First-principles data

Calculations on TaNbO5 (space group P2/m) with r2SCAN yield a volume of the conventional unit cell of 194.7 Å³, a number of atoms in the cell of 14 and a volume per atom of 13.91 Å³.
Calculations on Ac2NiPd (space group Pmma) with r2SCAN yield a volume of the conventional unit cell of 215.0 Å³, a number of formula units Z of 2 and a volume per atom of 26.87 Å³.
With r2SCAN+rVV10, we obtain for chalcopyrite copper gallium telluride (space group I-42d) a volume of the conventional unit cell of 430.4 Å³, a number of atoms in the cell of 16 and a volume per atom of 26.90 Å³.
Calculations on Sr7Ca2Al3O12F3 (space group P1) with r2SCAN yield a volume of the conventional unit cell of 737.1 Å³ and a number of formula units Z of 2.
With HSE06, we obtain for AcWN3 (space group Amm2) a volume of the conventional unit cell (10 atoms) of 134.2 Å³ and a volume per atom of 13.42 Å³.
Calculations on ZrTiZn10 (space group C2/m) with r2SCAN yield a volume of the conventional unit cell of 361.4 Å³ and a number of formula units Z of 2.
With PBE, we obtain for SiC7 (space group P-43m) a volume of the conventional unit cell of 55.36 Å³, a number of formula units Z of 1 and a volume per atom of 6.920 Å³.
With r2SCAN, we obtain for Mo2ZrN (space group Cmmm) a volume of the conventional unit cell (8 atoms) of 117.8 Å³ and a volume per atom of 14.73 Å³.